DFT results

aluminum metaphosphate [#165]
functional: r2SCAN shifted to the HSE06 gap
photon energy hν at the 1 per micron onset of direct absorption: 8.93 eV
theoretical optical absorption onset relative to Eg: 1.17 eV
photon energy hν at the 10 per micron onset of direct absorption: 9.75 eV
589 nm absorption coefficient due to k-conserving transitions: 0.00 per μm
theoretical maximum power conversion efficiency of a 0.5 μm thick solar cell from direct absorption: 0.0 %

Sc4Co3Zn [#123]
functional: DFT-r2SCAN
volume-normalized absorption cross section of a small nanosphere in water (400–700 nm): 14 μm²/μm³
volume-normalized absorption cross section of a small nanosphere in water (700–1350 nm): 9.2 μm²/μm³

C3H5ClN4O4 [P21/c]
functional: r2SCAN+rVV10
mean Bader charge on carbon atoms: 0.74 e
mean Bader charge on hydrogen atoms: 0.22 e
mean Bader charge on oxygen atoms: -0.44 e
mean Bader charge on nitrogen atoms: -0.37 e
mean Bader charge on chlorine atoms: -0.09 e

GaZr4P2Te4(0 0 1) [#10], slab: large
functional: RPBE
O adsorption energy (RPBE): 1.70 eV

ZrNb3O6 [R-3], (10-11) surface, ending in O over O and ZrNb, from the bulk band edges
functional: DFT-HSE06
surface electron affinity (EA): 2.69 eV

Rb2Mg3ScF12 [R-3m]
functional: DFT-r2SCAN
formation energy from the elements: -3.51 eV atom⁻¹

Co4Ir [#87]
functional: DFT-r2SCAN
interband part of Im ε(ω) at a photon energy of 0.5 eV: 74
interband part of Im ε(ω) at a photon energy of 0.75 eV: 48
interband part of Im ε(ω) at a photon energy of 1 eV: 39
interband part of Im ε(ω) at a photon energy of 1.25 eV: 33
interband part of Im ε(ω) at a photon energy of 1.5 eV: 30
interband part of Im ε(ω) at a photon energy of 2 eV: 25

cubic Pd13Te3(100) covered by cubic ScSe(100)
functional: r2SCAN+rVV10
ideal work of separation (W_sep): 2.32 J/m2
shortest film–substrate distance: 2.43 Å
ΔΦ (ScSe relative to Pd13Te3): -1.83 eV

ZrRuFeAl [#216]
functional: DFT-PBEsol
bulk modulus: 186 GPa

Pt4CuAl3 [#123], constrained to the Ni4CuAl3 lattice
functional: HSE12s
mean density of states in a window of roughly ±0.2 eV centred on EF: 0.252 states/eV per atom

CeYb3S6 [#11]
functional: r2SCAN+rVV10
site-projected magnetic moment of Ce: -0.40 Bohr magnetons

sinoite (disilicon dinitride oxide)
functional: DFT-r2SCAN
G (polycrystalline average): 102 GPa
polycrystalline elastic modulus E: 244 GPa
Poisson's ratio of a randomly oriented polycrystal: 0.200
single-crystal elastic constant C11: 324 GPa
single-crystal elastic constant C12: 79.4 GPa
single-crystal elastic constant C13: 52.0 GPa
observed: shear modulus 100 GPa (ceramic, 99.6% dense), Young's modulus 230 GPa (ceramic, extrapolated to zero porosity, MgO additive, ultrasonic phase comparison), Poisson's ratio 0.2 (ceramic, extrapolated to zero porosity, MgO additive, ultrasonic phase comparison)

C4H8O8V [Aea2]
functional: r2SCAN+U+rVV10
V 3d orbital occupancy per atom: 3.0
VBM-referenced center of mass of the occupied V 3d partial DOS: -2.86 eV
H 1s orbital occupancy per atom: 0.5
VBM-referenced center of mass of the occupied H 1s partial DOS: -6.84 eV
C 2p orbital occupancy per atom: 2.2
VBM-referenced center of mass of the occupied C 2p partial DOS: -6.56 eV

Th3P4-type Th3Sb4(110)/cubic Rb2PtCl6(110) heterointerface
functional: r2SCAN+rVV10 with HSE06 band edges
VBM of Th3Sb4 relative to Rb2PtCl6: 2.18 eV
CBM of Th3Sb4 relative to Rb2PtCl6: -0.698 eV

Ru5B2 [#194]
functional: DFT-r2SCAN
cell volume per atom: 11.6 Å³ per atom

Sb4PTe7 [#164]
functional: r2SCAN+rVV10
ħω_p: 2.00 eV
RMS Fermi velocity: 3.56 ×10⁵ m/s
ρ0 × λ: 49.2 ×10⁻¹⁶ Ω m²
lowest plasma frequency ωp: 1.29 eV
maximum Drude plasma frequency: 2.27 eV
ρλ product along the best axis: 40.5 ×10⁻¹⁶ Ω m²

Y3TaPd12 [P4/mmm]
functional: DFT-r2SCAN
formation energy from the elements: -0.79 eV atom⁻¹

Al(OH)3 [P212121], at 300 K
functional: DFT-r2SCAN
thermal-conductivity-weighted median phonon group velocity: 5.2 km s⁻¹

Cu3Mo2O10 [#14]
functional: DFT-r2SCAN
avg. Bader vol. (Cu): 9.2 Å3
avg. Bader vol. (Mo): 11.3 Å3
avg. Bader vol. (O): 15.5 Å3

Co5FeS8 [#216], at 300 kelvin
functional: DFT-r2SCAN
frequency at 50% cumulative lattice thermal conductivity: 73 1/cm
frequency at 90% cumulative lattice thermal conductivity: 181 1/cm

ordered Hf1.5Zr0.5Rh [#99]
functional: DFT-r2SCAN
Hf 5d orbital occupancy per atom: 3.0
normalized first moment of the occupied Hf 5d projected density of states about EF: -1.99 eV
Zr 4d orbital occupancy per atom: 3.1
normalized first moment of the occupied Zr 4d projected density of states about EF: -1.84 eV
Rh 4d orbital occupancy per atom: 8.3
normalized first moment of the occupied Rh 4d projected density of states about EF: -3.13 eV

MgFeAlO4 [#91]
functional: r2SCAN+U
principal component of the electric field gradient at the magnesium site: -0.50 ×10²¹ V/m²
quadrupole asymmetry parameter for magnesium: 0.36
absolute value of the nuclear quadrupole coupling constant of magnesium: 2.41 MHz
frequency of the uppermost Mg NQR line: 0.706 MHz
principal component of the electric field gradient at the iron site: -2.21 ×10²¹ V/m²
quadrupole asymmetry parameter for iron: 0.98

Ba2Pd6ZnGa [#12]
functional: DFT-r2SCAN
Ba 5p orbital occupancy per atom: 6.0
normalized first moment of the occupied Ba 5p projected density of states about EF: -13.35 eV
Pd 4d orbital occupancy per atom: 9.5
normalized first moment of the occupied Pd 4d projected density of states about EF: -2.59 eV
Zn 3d orbital occupancy per atom: 10
normalized first moment of the occupied Zn 3d projected density of states about EF: -7.12 eV

C7H12Cl2O [#2]
functional: DFT-HSE06
theoretical band gap Eg: 5.49 eV